When K3CmF8 [I4/mmm] is calculated with r2SCAN, the nearest-neighbour distance d(Cm–F) is 2.20 Å and the shortest K–F distance is 2.68 Å.
We ran r2SCAN+rVV10 on PbTiO3 [P21/m] and found that its shortest Ti–O distance is 1.84 Å and its shortest Pb–O distance is 2.25 Å.
When YPdCu [P-6m2] is calculated with r2SCAN, the shortest Pd–Cu distance is 2.49 Å and the shortest Y–Pd distance is 3.06 Å.
When CsAg2P2Se6 [P-1] is calculated with r2SCAN+rVV10, the shortest P–Se distance is 2.17 Å, the shortest Ag–Se distance is 2.59 Å and the shortest Cs–Se distance is 3.64 Å.
When dicobalt nitride (Co2N) [Cmmm] is calculated with r2SCAN, the shortest Co–N distance is 1.80 Å.
We ran r2SCAN on HfH2Po [R3m] and found that its shortest Hf–H distance is 2.10 Å, its d_NN(H–H) is 2.14 Å and its shortest H–Po distance is 2.77 Å.
We ran r2SCAN on Mo2Co5Ir [Amm2] and found that its shortest Mo–Co distance is 2.50 Å, its d_NN(Co–Co) is 2.51 Å and its shortest Co–Ir distance is 2.51 Å.
When CaVCl4 [C2/m] is calculated with r2SCAN+U+rVV10, the shortest V–Cl distance is 2.50 Å and the shortest Ca–Cl distance is 2.69 Å.
We ran r2SCAN on Mg8PdGa2 [C2/m] and found that its shortest Mg–Pd distance is 2.68 Å and its shortest Mg–Ga distance is 2.78 Å.
When Sr2Pd3As5 [Ibam] is calculated with r2SCAN, the shortest Pd–As distance is 2.54 Å and the shortest Sr–As distance is 3.09 Å.
We ran r2SCAN+rVV10 on CsYZnSe3 [Cmcm] and found that its shortest Zn–Se distance is 2.43 Å, its shortest Y–Se distance is 2.86 Å and its shortest Cs–Se distance is 3.60 Å.
When AgHgCl4 [P21/c] is calculated with r2SCAN+rVV10, the shortest Hg–Cl distance is 2.36 Å and the shortest Ag–Cl distance is 2.49 Å.
When HfP2O7 [Pa-3] is calculated with r2SCAN, the shortest P–O distance is 1.51 Å and the shortest Hf–O distance is 2.05 Å.
When SmTmS3 [Pnma] is calculated with r2SCAN, the shortest Tm–S distance is 2.70 Å and the shortest Sm–S distance is 2.78 Å.
When InSn2Bi [P4/mmm] is calculated with r2SCAN+rVV10, the shortest In–Bi distance is 3.40 Å and the d_NN(Sn–Sn) is 3.40 Å.
We ran r2SCAN on MnRh5Zn4 [P4/mmm] and found that its shortest Rh–Zn distance is 2.58 Å and its shortest Mn–Rh distance is 2.60 Å.
We ran r2SCAN+rVV10 on YAuSnSe3 [Pnma] and found that its shortest Au–Se distance is 2.45 Å, its shortest Sn–Se distance is 2.74 Å and its shortest Y–Se distance is 2.87 Å.
We ran r2SCAN on BaCuZnSn2 [I-4m2] and found that its shortest Cu–Sn distance is 2.70 Å, its shortest Zn–Sn distance is 2.70 Å and its shortest Ba–Sn distance is 3.62 Å.
When Pu2RuPt3Si4 [P-4m2] is calculated with r2SCAN, the shortest Pt–Si distance is 2.42 Å, the shortest Ru–Si distance is 2.45 Å and the shortest Pu–Pt distance is 3.18 Å.
We ran r2SCAN on Co7Ni5 [Pmm2] and found that its d_NN(Co–Co) is 2.45 Å and its d_NN(Ni–Ni) is 2.46 Å.
We ran r2SCAN on BaCo2Al9 [P6/mmm] and found that its shortest Co–Al distance is 2.28 Å and its shortest Ba–Al distance is 3.56 Å.
When Sc2Ru2Si2C [C2/m] is calculated with r2SCAN, the shortest Ru–C distance is 1.85 Å, the shortest Ru–Si distance is 2.33 Å and the shortest Sc–C distance is 2.52 Å.
When HfZr5 [P-62m] is calculated with r2SCAN, the shortest Hf–Zr distance is 3.16 Å and the d_NN(Zr–Zr) is 3.18 Å.
When LiMg4Ru2H13 [P63/mmc] is calculated with r2SCAN, the shortest Ru–H distance is 1.67 Å, the shortest Mg–H distance is 1.84 Å and the shortest Li–H distance is 2.13 Å.
When NpSn2Cl8 [C2/m] is calculated with r2SCAN+rVV10, the shortest Np–Cl distance is 2.54 Å and the shortest Sn–Cl distance is 2.66 Å.
We ran r2SCAN on Ca3NF3 [Pm-3m] and found that its shortest Ca–F distance is 2.39 Å and its shortest Ca–N distance is 2.39 Å.
We ran r2SCAN+rVV10 on Ba7At2Cl12 [P-6] and found that its shortest Ba–Cl distance is 3.02 Å and its shortest Ba–At distance is 3.85 Å.
When aspartic acid (C4H7NO4) [C2/c] is calculated with r2SCAN+rVV10, the shortest H–N distance is 1.03 Å, the shortest H–O distance is 1.04 Å, the shortest C–H distance is 1.09 Å and the shortest C–O distance is 1.23 Å.
When Pd4SnSe8 [F-43m] is calculated with r2SCAN, the shortest Pd–Se distance is 2.51 Å and the shortest Sn–Se distance is 2.65 Å.
When AcBiO4 [I41/a] is calculated with r2SCAN, the shortest Bi–O distance is 2.01 Å and the shortest Ac–O distance is 2.58 Å.
When EuReH9 [Cmcm] is calculated with r2SCAN, the shortest Re–H distance is 1.65 Å and the shortest Eu–H distance is 2.55 Å.
We ran r2SCAN on YRhPd4 [Cmmm] and found that its shortest Rh–Pd distance is 2.60 Å and its shortest Y–Pd distance is 3.01 Å.